Simulation summary

[SCAN] Ge1 W3 [Pm-3n]: theoretical band gap = 0.00 eV